First-principles data

Within r²SCAN, BiPdO3 (P2_1/m) is found to have a shear modulus of 55.0 GPa, a Young's modulus of 146 GPa, a Poisson ratio of 0.32, a density of 9.34 g/cm³, a hydrostatic bulk modulus of 130 GPa and a universal anisotropy index of 0.95.
Within r2SCAN+SOC, a Ti3Ru2Pt(110) slab (P4/mmm) (4.4 Å thick) (remark: doubtful) is found to have a density of states within about 0.2 eV of the Fermi level of 0.687 states/eV per atom.
Mg2Hf3Pt3 (P63/mcm) was studied in r²SCAN, where its wavelength (dip in reflectance) equals 410 nm and its reflectance (dip in reflectance) equals 38 %.
Rh2AuSi4 (R-3m) was studied in r²SCAN, where its absorption of a small sphere in water (400 to 700 nm) equals 18 μm²/μm³ and its absorption of a small sphere in water (700 to 1350 nm) equals 7.7 μm²/μm³.
Cs2YPaS4 (P2/m) was studied in r2SCAN+rVV10, where its states at the Fermi level equals 0.52 per eV per atom.
Within SCAN0, RbBaP (F-43m) is found to have a theoretical smallest direct gap of 2.604 eV.
Mg3AlGaS6 (R3m) was studied in MACE-MPA-0 (machine-learned potential), where its lowest optical phonon at the zone centre (negative if imaginary) equals 31.81 cm⁻¹.
Within r2SCAN+U, beta-NaMnO2 is found to have a mean phonon frequency (Na) of 229 cm-1, a mean phonon frequency (Mn) of 274 cm-1 and a mean phonon frequency (O) of 423 cm-1.